Simulation summary

When an oxygen vacancy in monoclinic Na₂Ga₂GeO₆ [C2/m, monoclinic] (on the 8j site with fractional coordinates 0.22, 0.16, 0.69) is calculated with r2SCAN with HSE06 band edges (remark: further charges may be stable), the emission FWHM at room temperature for hole capture in charge state +1 is 0.72 eV.
We ran DFT-r2SCAN on monoclinic BaTe₃O₇ [P2₁/c, monoclinic] and found that its number of 2p electrons per oxygen atom in filled states is 5.0 and its VBM-referenced center of mass of the occupied O 2p partial DOS is -2.47 eV.
We ran r2SCAN+rVV10 on the orthorhombic Rb₂P₃(001)/cubic AgI(100) interface and found that its ideal work of separation is 0.67 J m⁻², its shortest film–substrate distance is 2.41 Å and its interface dipole is -3.02 eV.
We ran r2SCAN+rVV10 with HSE06 band edges on F-43m GaAs(100) on Fm-3m NiO(100) and found that its ΔE_v (GaAs relative to NiO) is 1.84 eV and its ΔE_c (GaAs relative to NiO) is -1.48 eV.
We ran DFT-r2SCAN on orthorhombic Li₃CuO₂F₂ [Cmmm, orthorhombic] and found that its hole effective mass along c is 1.3 m_0, its m_h* (∥ b) is 5.6 m_0 and its m_h* along a is 18 m_0.
We ran G0W0@r2SCAN, before the exciton on Si2O3F2 [P321] and found that its calculated E_g (G0W0, no excitonic correction) is 10.82 eV.
When C15H16N2 [P-1] is calculated with r2SCAN+rVV10, the energy above hull (E_hull) is 139 meV atom⁻¹, the E_coh is 4.97 eV/atom and the density ρ is 1.28 g/cm3.
When tetragonal C₆H₄MoN₆O₈Zn₂ [I4̄2m, tetragonal] is calculated with r2SCAN+rVV10, the m_h (∥ ab) is 42 m_0 and the hole effective mass along c is 16 m_0.